{"compound": "Hf2N2S", "space_group": "P-3m1", "system": "N on S's site, in the growth that favours it most", "method": "r2SCAN with HSE06 band edges", "formation energy E_f of the defect with charge 0 for a Fermi level at the top of the valence band [eV]": 3.16, "formation energy E_f of the defect with charge -1 for a Fermi level at the top of the valence band [eV]": 3.17}
{"compound": "Ni2FeV3P6O24", "space_group": "#1", "method": "r2SCAN+U", "maximum integrated spin magnetization within an atomic sphere [Bohr magnetons]": 4.01}
{"compound": "Sc2O3", "system": "interstitial lithium diffusion, bixbyite, 1+ charge state", "method": "DFT-r2SCAN", "remark": "this method missed its lab check", "E_mig for diffusion in three dimensions [eV]": 0.52}
{"compound": "zinc oxide (10-10)/Hf2Ga3 interface", "method": "DFT-r2SCAN", "interfacial energy σ [J/m2]": -1.22}
{"compound": "Ni3ScGe2", "space_group": "#191", "method": "DFT-r2SCAN", "electron occupation of the 4p subshell per germanium atom": 3.1, "barycentre of the filled part of the Ge 4p band referenced to the Fermi energy [eV]": -4.41}
{"compound": "CsBC3BrF9", "space_group": "#198", "method": "DFT-r2SCAN", "bulk elastic modulus [GPa]": 8}
{"compound": "PtNa3O4", "space_group": "#13", "method": "DFT-HSE06", "computed E_g [eV]": 1.2}
{"compound": "VxSc1−xB2 (x = 0.5)", "space_group": "#191", "system": "random solid solution", "method": "DFT-r2SCAN", "mixing energy per atom (ΔE_mix) [meV per atom]": -10.7, "mixing enthalpy interaction parameter [eV per shared site]": -0.128, "density [g/cm3]": 4.39, "volume in excess of the Vegard's law prediction [%]": -1.0}
{"compound": "Bi4GaIn6", "space_group": "#187", "method": "r2SCAN+rVV10", "computed band gap in the presence of spin-orbit coupling [eV]": 0.00}
{"compound": "PtBiCa2O6", "space_group": "#14", "method": "DFT-r2SCAN", "magnetic moment per atom [μB/atom]": 0.1}
{"compound": "CrCdO3", "space_group": "#2", "method": "r2SCAN+U", "electron effective mass at 7° from [1−1−1] [mₑ]": 2.0, "electron effective mass at 14° from [101] [mₑ]": 3.1, "electron effective mass m* along a direction tilted 20° from the reciprocal axis b* [mₑ]": 10}
{"compound": "CuYO3", "space_group": "#62", "system": "300 K", "method": "DFT-r2SCAN", "median heat-carrier speed in the most thermally conductive direction [km s⁻¹]": 2.8, "median relaxation time of heat-carrying phonons along the highest-κ direction [ps]": 7.0}
{"compound": "GdKGeS4", "space_group": "#4", "method": "r2SCAN+rVV10 and HSE06", "remark": "signs depend on the cell's orientation", "piezoelectric strain constant d34 [pC/N]": -5.7, "piezoelectric strain constant d36 [pC/N]": 1.8}
{"compound": "Al3Mg9Ca", "space_group": "#12", "method": "DFT-r2SCAN", "interstitial electron count per f.u.": 0.54}
{"compound": "Cd3ZnTe4", "space_group": "P-43m", "method": "r2SCAN+rVV10", "cell volume per atom [Å³/atom]": 33}
{"compound": "SrVF6", "space_group": "P-1", "method": "r2SCAN+U", "average phonon frequency of the Sr atoms [1/cm]": 101, "average phonon frequency of the V atoms [1/cm]": 372, "average phonon frequency of the F atoms [1/cm]": 293}